When MnFe (#63) is calculated with DFT-PBEsol, the atomic volume is 10.1 Å^3/atom.
When CaSbF6 (R-3) is calculated with DFT-HSE06, the computed minimum vertical gap between the valence and conduction bands is 1.70 eV and the computed E_gap with SO coupling is 1.54 eV.
We ran rVV10 on an atomically thin sheet of MgI2 (#156) (2 monolayers) and found that its cleavage energy is 0.27 J m-2.
We ran r²SCAN+U on LaCeO2Cl2 (#99) and found that its effective hole mass parallel to the ab plane is 22 mₑ.
We ran DFT-r2SCAN on RbAu4Ga4 (#87) and found that its ε2 at 3 eV excluding the intraband (Drude) term is 12 and its ε2 at 5 eV excluding the intraband (Drude) term is 4.1.
When CoAu2InO6 (#15) is calculated with r²SCAN with spin–orbit coupling, the spin-orbit-induced spin splitting in the valence band is 0.00 meV, the valence-band spin-splitting coefficient α is 0.00 eV Å, the conduction band spin-splitting energy is 0.00 meV and the spin-splitting parameter α of the conduction band is 0.00 eV Å.
When NaIrSe2 (R3m) is calculated with DFT-PBEsol, the lowest Γ-point phonon frequency excluding acoustic modes (imaginary reported as negative) is 100.6 cm-1.
We ran r²SCAN with spin–orbit coupling on Ag2HgI4 (I-4) and found that its relaxation-time-normalized electrical conductivity of the undoped crystal parallel to the a axis at 900 K is 0.0012 ×10¹⁸ per Ω m s and its intrinsic c-axis conductivity normalised by the relaxation time τ at 900 K is 0.0011 ×10¹⁸ per Ω m s.
When Sb6S3Se2Te4 (Cm) is calculated with DFT (LDA) (remark: doubtful: the gap is so narrow that the bands may be crossed or inverted), the computed band gap is 0.09 eV.
When Al4C2SeS (#156) is calculated with DFT-HSE06, the computed band gap is 3.26 eV.
When La3Cr2N6 (I4/mmm) is calculated with DFT-r2SCAN, the magnetic moment is 0.00 μB per atom.
When Ba2RuIrGe2 (#115) is calculated with r²SCAN+rVV10, the computed E_gap with SO coupling is 0.00 eV.
When YInI6 (#5) is calculated with r²SCAN+rVV10, the Y-site Vzz is 0.28 ×10²¹ V/m², the EFG asymmetry parameter η at the Y site is 0.55, the In-site Vzz is -1.08 ×10²¹ V/m², the EFG asymmetry parameter η at the In site is 0.47, the absolute value of eQV_zz/h at the indium nucleus is 20.2 MHz and the highest pure quadrupole resonance frequency of indium is 3.31 MHz.
When NaZn2AlTe4 (#121) is calculated with r²SCAN+rVV10, the distance to the convex hull is 59 meV/atom, the cohesive energy per atom is 2.90 eV/atom, the density is 4.66 g/cm^3 and the ΔHf (incl. SOC) is -0.606 eV/atom.
When NiV2S4 (#12) is calculated with DFT-r2SCAN, the ρλ figure of merit along the worst transport axis is 168 ×10⁻¹⁶ Ω m² and the transport spin polarisation is 100 %.
We ran r²SCAN+rVV10 with HSE06 band edges on Fm-3m NbN(100) on R-3m NaScO2(10-14) (remark: this method failed a lab check: a barrier's change between two metals on one substrate) and found that its ΦBn is 1.46 eV and its ΦBp is 4.33 eV.
We ran N12-SX on Cd2HgSeTe2 (#8) and found that its computed band gap is 0.78 eV.
When a film of BaPdS2 (110) [Cmcm] on CuInSe2 (101) [I-42d] is calculated with r²SCAN+rVV10 with HSE06 band edges, the valence-band edge of BaPdS2 above that of CuInSe2 is -0.187 eV and the conduction-band edge of BaPdS2 above that of CuInSe2 is 0.274 eV.
When B2PAs (P-4m2) (+1.5% biaxial strain in the (100) plane, other dimensions held) is calculated with DFT-HSE06, the lowest Γ-point phonon frequency excluding acoustic modes (imaginary reported as negative) is 261.6 cm-1.
When Ge-site Pb in Cs2GeSb2 (#15) (substitution level 1/6) is calculated with DFT-PBEsol, the energy of substitution is 0.39 eV.
We ran r²SCAN with HSE06 band edges on N on O's site in Na2Ga2GeO6 (C2/m) (site 4i at 0.25 0 0.31, in the growth that favours it most) and found that its defect formation energy of the +1 charge state for EF at the valence band edge is 2.24 eV, its defect formation energy of the 0 charge state for EF at the valence band edge is 3.29 eV and its defect formation energy of the -1 charge state for EF at the valence band edge is 5.58 eV.
We ran DFT-HSE06 on Cu-site P in stannite-type Cu2CdSnSe4 (substitution level 1/10) (remark: doubtful: this method may have relaxed the cell to another structure than the given one) and found that its computed largest gap near EF is 0.980 eV and its computed energy separation between the highest filled and lowest empty states is 0.980 eV. In experiments on undoped Cu2CdSnSe4 (tetragonal, I-42m), the band gap is 0.96 eV.
We ran AM05 on Au2SnIn (#225) and found that its density of states within about 0.2 eV of the Fermi energy is 0.426 states/eV per atom and its average vF is 12.85 10⁵ m/s.
When NaCaSnCl3F2 (#8) is calculated with DFT-r2SCAN, the computed band gap is 3.05 eV.